Computed values

With r2SCAN+rVV10, we obtain for glassy Sn5Sb17Se78 (remark: a learned potential made the glass) a phonon entropy at room temperature of 5.40 k_B per atom and a zero-point energy of 22.9 meV per atom.
With r2SCAN+rVV10, we obtain for glassy Si0.81B0.19O1.739N0.111 (remark: a learned potential made the glass) a phonon entropy at room temperature of 1.62 k_B per atom and a zero-point energy of 110 meV per atom.
With r2SCAN+rVV10, we obtain for amorphous Sn64Mg29Ga7 oxide (remark: a learned potential made the glass) a phonon entropy at room temperature of 2.26 k_B per atom and a zero-point energy of 69.8 meV per atom.
Calculations on glassy P5Se68S27 with r2SCAN+rVV10 (remark: a learned potential made the glass) yield a phonon entropy at room temperature of 4.88 k_B per atom and a zero-point energy of 30.9 meV per atom.
With r2SCAN+rVV10, we obtain for amorphous Al66Ta21Hf13 oxide (remark: a learned potential made the glass) a phonon entropy at room temperature of 1.88 k_B per atom and a zero-point energy of 83.0 meV per atom.
Calculations on glassy Si0.72Y0.28O1.594N0.177 with r2SCAN+rVV10 (remark: a learned potential made the glass) yield a phonon entropy at room temperature of 1.85 k_B per atom and a zero-point energy of 94.1 meV per atom.
With r2SCAN+rVV10, we obtain for glassy (Ta2O5)0.367(Al2O3)0.3(HfO2)0.217(SiO2)0.117 (remark: a learned potential made the glass) a phonon entropy at room temperature of 2.18 k_B per atom and a zero-point energy of 79.5 meV per atom.
With DFT (r2SCAN), we obtain for amorphous B40Mo31W19Si10 (remark: a learned potential made the glass) a phonon entropy at room temperature of 2.61 k_B per atom and a zero-point energy of 63.0 meV per atom.
Calculations on glassy Si88H12 (2.144 g/cm3) with r2SCAN+rVV10 (remark: a learned potential made the glass) yield a phonon entropy at room temperature of 2.30 k_B per atom and a zero-point energy of 75.6 meV per atom.
With r2SCAN+rVV10, we obtain for glassy Si0.86Mg0.14O1.24N0.413 (remark: a learned potential made the glass) a phonon entropy at room temperature of 1.55 k_B per atom and a zero-point energy of 103 meV per atom.
Calculations on glassy Sb54Se46 with r2SCAN+rVV10 (remark: a learned potential made the glass) yield a phonon entropy at room temperature of 5.53 k_B per atom and a zero-point energy of 20.4 meV per atom.
With r2SCAN+rVV10, we obtain for amorphous Si70Sr24Al6 oxynitride with 68% N (remark: a learned potential made the glass) a phonon entropy at room temperature of 1.74 k_B per atom and a zero-point energy of 96.6 meV per atom.
With r2SCAN+rVV10, we obtain for amorphous ZrTiO4 (remark: a learned potential made the glass) a phonon entropy at room temperature of 2.14 k_B per atom and a zero-point energy of 71.9 meV per atom.
Calculations on glassy (ZrO2)0.4(HfO2)0.286(La2O3)0.143(TiO2)0.171 with r2SCAN+rVV10 (remark: a learned potential made the glass) yield a phonon entropy at room temperature of 2.50 k_B per atom and a zero-point energy of 64.9 meV per atom.
With r2SCAN+rVV10, we obtain for glassy Si0.6Al0.32Zr0.08O0.718N0.748 (remark: a learned potential made the glass) a phonon entropy at room temperature of 1.47 k_B per atom and a zero-point energy of 101 meV per atom.
Calculations on glassy (SiO2)0.718(Al2O3)0.282 with r2SCAN+rVV10 (remark: a learned potential made the glass) yield a phonon entropy at room temperature of 1.68 k_B per atom and a zero-point energy of 99.0 meV per atom.
With r2SCAN+rVV10, we obtain for glassy (ZnO)0.698(GeO2)0.26(In2O3)0.042 (remark: a learned potential made the glass) a phonon entropy at room temperature of 2.67 k_B per atom and a zero-point energy of 64.4 meV per atom.
Calculations on glassy (SiO2)0.802(Al2O3)0.198 with r2SCAN+rVV10 (remark: a learned potential made the glass) yield a phonon entropy at room temperature of 1.71 k_B per atom and a zero-point energy of 100 meV per atom.
Calculations on glassy (Al2O3)0.281(SnO2)0.519(In2O3)0.2 with r2SCAN+rVV10 (remark: a learned potential made the glass) yield a phonon entropy at room temperature of 2.16 k_B per atom and a zero-point energy of 74.6 meV per atom.
Calculations on amorphous Si87Ge13 oxide with r2SCAN+rVV10 (remark: a learned potential made the glass; the cells have voids) yield a phonon entropy at room temperature of 1.77 k_B per atom and a zero-point energy of 102 meV per atom.
Calculations on melt-quenched amorphous Fe65Co17Nb13Zr5 with DFT (r2SCAN) (remark: a learned potential made the glass; some cells are partly ordered) yield a phonon entropy at room temperature of 3.75 k_B per atom and a zero-point energy of 34.4 meV per atom.
With r2SCAN+rVV10, we obtain for glassy Si0.6Mg0.4O0.625N0.65 (remark: a learned potential made the glass) a phonon entropy at room temperature of 1.56 k_B per atom and a zero-point energy of 97.1 meV per atom.
Calculations on amorphous Ge15As11Se55S19 with r2SCAN+rVV10 (remark: a learned potential made the glass) yield a phonon entropy at room temperature of 4.70 k_B per atom and a zero-point energy of 30.8 meV per atom.
Calculations on melt-quenched amorphous Co79Hf15Mo6 with DFT (r2SCAN) (remark: a learned potential made the glass) yield a phonon entropy at room temperature of 3.86 k_B per atom and a zero-point energy of 33.3 meV per atom.
Calculations on glassy (ZnO)0.765(Al2O3)0.235 with r2SCAN+rVV10 (remark: a learned potential made the glass) yield a phonon entropy at room temperature of 2.36 k_B per atom and a zero-point energy of 71.9 meV per atom.
Calculations on glassy (Nb2O5)0.239(Al2O3)0.21(TiO2)0.29(GeO2)0.261 with r2SCAN+rVV10 (remark: a learned potential made the glass) yield a phonon entropy at room temperature of 2.06 k_B per atom and a zero-point energy of 79.1 meV per atom.
Calculations on glassy Si0.77Ca0.23O1.332N0.292 with r2SCAN+rVV10 (remark: a learned potential made the glass) yield a phonon entropy at room temperature of 1.77 k_B per atom and a zero-point energy of 97.6 meV per atom.
With r2SCAN+rVV10, we obtain for amorphous Hf51Si24Y19La6 oxide (remark: a learned potential made the glass) a phonon entropy at room temperature of 2.32 k_B per atom and a zero-point energy of 74.2 meV per atom.
Calculations on melt-quenched amorphous Fe62Co26Zr12 with DFT (r2SCAN) (remark: a learned potential made the glass; some cells are partly ordered) yield a phonon entropy at room temperature of 3.69 k_B per atom and a zero-point energy of 34.8 meV per atom.
Calculations on glassy Al0.56Lu0.33Si0.11O0.622N0.622 with r2SCAN+rVV10 (remark: a learned potential made the glass) yield a phonon entropy at room temperature of 1.97 k_B per atom and a zero-point energy of 83.0 meV per atom.
Calculations on glassy Ge35Sb21Se44 with r2SCAN+rVV10 (remark: a learned potential made the glass) yield a phonon entropy at room temperature of 5.00 k_B per atom and a zero-point energy of 25.0 meV per atom.
With r2SCAN+rVV10, we obtain for amorphous Sn40In36Si24 oxide (remark: a learned potential made the glass) a phonon entropy at room temperature of 2.32 k_B per atom and a zero-point energy of 74.9 meV per atom.